First-principles data

When Y2FeCrO6 (space group P21/c) is calculated with r2SCAN+U, the effective density of valence states at 300 K is 2.4e+20 per cm³, the distance to the next valence band of its spin is 0.00 eV and the distance to the valence top of the other spin is 0.68 eV.
We ran r2SCAN+U on Ba8O22V7 (space group C2/m) and found that its effective density of valence states at 300 K is 3.5e+20 per cm³, its distance to the next valence band of its spin is 0.00 eV and its distance to the valence top of the other spin is 2.21 eV.
When MgNi(OH)2Cl2 (space group P3m1) is calculated with r2SCAN+U+rVV10, the effective density of valence states at 300 K is 1.5e+20 per cm³, the distance to the next valence band of its spin is 0.00 eV and the distance to the valence top of the other spin is 0.13 eV.
When CaMoO6V (space group Cc) is calculated with r2SCAN+U, the effective density of valence states at 300 K is 1.1e+21 per cm³, the distance to the next valence band of its spin is 0.00 eV and the distance to the valence top of the other spin is 1.93 eV.
When Cl8Li2PuSr (space group P2/m) is calculated with r2SCAN+rVV10, the effective density of valence states at 300 K is 2e+20 per cm³, the distance to the next valence band of its spin is 0.18 eV and the distance to the valence top of the other spin is 0.30 eV.
When Cs2PaS3 (space group Cmcm) is calculated with r2SCAN+rVV10, the effective density of valence states at 300 K is 9.2e+20 per cm³, the distance to the next valence band of its spin is 0.00 eV and the distance to the valence top of the other spin is 2.10 eV.
We ran r2SCAN+U on VO2 (space group C2/c) and found that its effective density of valence states at 300 K is 1.3e+20 per cm³, its distance to the next valence band of its spin is 0.00 eV and its distance to the valence top of the other spin is 1.65 eV.
When BrCl4RbV (space group C2/m) is calculated with r2SCAN+U+rVV10, the effective density of valence states at 300 K is 5.3e+20 per cm³, the distance to the next valence band of its spin is 0.01 eV and the distance to the valence top of the other spin is 0.40 eV.
When ZnSc2VO6 (space group P1) is calculated with r2SCAN+U, the effective density of valence states at 300 K is 9.3e+20 per cm³, the distance to the next valence band of its spin is 1.38 eV and the distance to the valence top of the other spin is 1.42 eV.
When C10H20Cl2CuN4O10 (space group P-1) is calculated with r2SCAN+rVV10, the effective density of valence states at 300 K is 6.5e+20 per cm³, the distance to the next valence band of its spin is 0.01 eV and the distance to the valence top of the other spin is 0.04 eV.
When F6InLiMn (space group P42nm) is calculated with r2SCAN+U, the effective density of valence states at 300 K is 1.5e+21 per cm³, the distance to the next valence band of its spin is 0.00 eV and the distance to the valence top of the other spin is 2.94 eV.
When olivine-type EuGeNaO4 is calculated with r2SCAN, the effective density of valence states at 300 K is 8.8e+19 per cm³, the distance to the next valence band of its spin is 0.00 eV and the distance to the valence top of the other spin is 0.70 eV.
We ran r2SCAN+U on BaO14P4Ti2 (space group C2/c) and found that its effective density of valence states at 300 K is 1.7e+20 per cm³, its distance to the next valence band of its spin is 0.00 eV and its distance to the valence top of the other spin is 2.51 eV.
When Ag5Cu3HO16P4 (space group C2/c) is calculated with r2SCAN, the effective density of valence states at 300 K is 2.6e+20 per cm³, the distance to the next valence band of its spin is 0.00 eV and the distance to the valence top of the other spin is 0.19 eV.
When CsF5Pu (space group C2/c) is calculated with r2SCAN, the effective density of valence states at 300 K is 1.4e+21 per cm³, the distance to the next valence band of its spin is 0.00 eV and the distance to the valence top of the other spin is 2.55 eV.
When GeLiNiO4 (space group Imma) is calculated with r2SCAN+U, the effective density of valence states at 300 K is 4.4e+19 per cm³, the distance to the next valence band of its spin is 0.06 eV and the distance to the valence top of the other spin is 1.21 eV.
We ran r2SCAN+U on MnO6PuRh (space group C2/c) and found that its effective density of valence states at 300 K is 9.5e+19 per cm³, its distance to the next valence band of its spin is 0.00 eV and its distance to the valence top of the other spin is 0.53 eV.
We ran r2SCAN+U on MnO7P2 (space group P21/c) and found that its effective density of valence states at 300 K is 3.7e+20 per cm³, its distance to the next valence band of its spin is 0.00 eV and its distance to the valence top of the other spin is 0.04 eV.
When O12P3TaV (space group R3c) is calculated with r2SCAN+U, the effective density of valence states at 300 K is 1.2e+20 per cm³, the distance to the next valence band of its spin is 0.10 eV and the distance to the valence top of the other spin is 1.12 eV.
When Fe(NO3)3·5H2O (space group P-1) is calculated with r2SCAN+U+rVV10, the effective density of valence states at 300 K is 1.1e+21 per cm³, the distance to the next valence band of its spin is 0.00 eV and the distance to the valence top of the other spin is 0.01 eV.
We ran r2SCAN+U on BaF5Mo (space group P212121) and found that its effective density of valence states at 300 K is 7.7e+20 per cm³ and its distance to the next valence band of its spin is 0.00 eV.
We ran r2SCAN+U+rVV10 on FeBr2·4H2O (space group P21/c) and found that its effective density of valence states at 300 K is 4.5e+20 per cm³, its distance to the next valence band of its spin is 0.00 eV and its distance to the valence top of the other spin is 0.81 eV.
When C12H20N2O2 (space group C2/c) is calculated with r2SCAN+rVV10, the effective density of valence states at 300 K is 1.2e+21 per cm³, the distance to the next valence band of its spin is 0.00 eV and the distance to the valence top of the other spin is 1.24 eV.
When O5V3 (space group P-1) is calculated with r2SCAN+U, the effective density of valence states at 300 K is 1.7e+20 per cm³ and the distance to the next valence band of its spin is 0.01 eV.
When Mg3PuZr2N6 (space group C2/m) is calculated with r2SCAN, the effective density of valence states at 300 K is 1.7e+20 per cm³, the distance to the next valence band of its spin is 0.11 eV and the distance to the valence top of the other spin is 0.88 eV.
We ran r2SCAN+U on Cl4CsU (space group C2/c) and found that its effective density of valence states at 300 K is 6.9e+19 per cm³, its distance to the next valence band of its spin is 0.09 eV and its distance to the valence top of the other spin is 2.26 eV.
When Mn2In2O7 (space group Fd-3m) is calculated with r2SCAN+U, the effective density of valence states at 300 K is 1.4e+21 per cm³, the distance to the next valence band of its spin is 0.00 eV and the distance to the valence top of the other spin is 0.00 eV.
We ran r2SCAN on Cs2AlPu3O12 (space group R-3m) and found that its effective density of valence states at 300 K is 1.7e+21 per cm³, its distance to the next valence band of its spin is 0.00 eV and its distance to the valence top of the other spin is 0.61 eV.
When F6MnSnV (space group P-31c) is calculated with r2SCAN+U, the effective density of valence states at 300 K is 1.3e+21 per cm³, the distance to the next valence band of its spin is 0.00 eV and the distance to the valence top of the other spin is 1.60 eV.
When K2NpPuSe4 (space group P2/m) is calculated with r2SCAN+rVV10, the effective density of valence states at 300 K is 3.2e+19 per cm³, the distance to the next valence band of its spin is 0.31 eV and the distance to the valence top of the other spin is 1.75 eV.
We ran r2SCAN+U on CuO12V5 (space group C2) and found that its effective density of valence states at 300 K is 9.8e+20 per cm³, its distance to the next valence band of its spin is 0.47 eV and its distance to the valence top of the other spin is 0.17 eV.
When CuF8SrZn2 (space group Cmmm) is calculated with r2SCAN, the effective density of valence states at 300 K is 4.8e+20 per cm³, the distance to the next valence band of its spin is 1.08 eV and the distance to the valence top of the other spin is 0.70 eV.